First-principles data

## trigonal barium silicide
WC results
DOS near EF (about ±0.2 eV): 0.363 states/eV per atom
Fermi velocity averaged over the Fermi surface: 5.908 10⁵ m/s

## Ca12AgV7O32 (space group P1)
r2SCAN results
modulus of rigidity (G): 35 GPa
Young's modulus: 92 GPa

## LaTe2 (lanthanum ditelluride) (space group Pma2)
r2SCAN+rVV10 results
interband ε2 at 0.5 eV: 1.8
interband ε2 at 0.75 eV: 42
interband ε2 at 1 eV: 41
interband ε2 at 1.25 eV: 16
interband ε2 at 1.5 eV: 9.0
interband ε2 at 2 eV: 5.8

## MgNbOsGa (space group F-43m), scandium atom occupying a magnesium lattice site, sublattice concentration 1/8
MN15-L results
remark: doubtful: the moment doesn't fit the electron count, so bands are partly filled on this k-mesh
M_tot per cell: 0.778 μ_B
largest single-site spin moment (m_max): 0.304 μ_B

## HfCu (space group P4/nmm)
r2SCAN results
enthalpy of formation: -0.2 eV atom⁻¹

## LaTmO3 (space group Pnma)
r2SCAN results
modulus of rigidity (G): 74 GPa
Young's modulus: 192 GPa

## BaMoO4 (barium molybdate(VI)) (space group Pnma)
r2SCAN results
remark: has imaginary modes
electronic contribution to the dielectric constant: 3.25
refractive index: 1.80
birefringence magnitude: 0.014
reflectivity below the band gap: 0.082
αe: 10.5 Å³ per formula unit
maximum polar LO phonon wavenumber: 939 cm⁻¹

## Au2Bi3 (space group P63/mmc)
PET-OMat-S (machine-learned potential) results
remark: without LO-TO splitting
maximum zone-center phonon frequency (no LO-TO splitting): 109 cm⁻¹

## FeCo2Ni (space group Cmme)
r2SCAN + spin-orbit coupling results
net spin magnetization: 1.90 T

## Ag2NiCr2Se6 (space group C2/m)
r2SCAN results
avg. Bader vol. (Ag): 19.6 Å3
avg. Bader vol. (Ni): 10.5 Å3
avg. Bader vol. (Cr): 10.7 Å3
avg. Bader vol. (Se): 25.7 Å3

## RbCo(SO4)2 (space group C2/m)
r2SCAN+U results
minimum S–O interatomic distance: 1.45 angstrom
minimum Co–O interatomic distance: 1.97 angstrom
minimum Rb–O interatomic distance: 2.97 angstrom

## C14H10AgN5O3S2 (space group P2/c)
r2SCAN+rVV10 results
enthalpy of formation: 0.0 eV atom⁻¹

## NaYSi2O (space group R-3m)
r2SCAN results
cell volume per atom: 21 Å^3/atom

## ordered W0.5Mo0.5 (space group P21/m)
r2SCAN results
average partial charge on tungsten by Bader partitioning: -0.11 e
average partial charge on molybdenum by Bader partitioning: 0.11 e

## monoclinic Nb2Se3(10-1)/cubic Ca3SnO(110) stack
r2SCAN+rVV10 results
remark: this method failed a lab check: work of separation
interfacial work of separation: 1.04 J m⁻²

## Ni2TiO4 (nickel orthotitanate) (space group Fd-3m)
r2SCAN+U results
average partial charge on nickel by Bader partitioning: 1.35 e
average partial charge on titanium by Bader partitioning: 2.27 e
average partial charge on oxygen by Bader partitioning: -1.25 e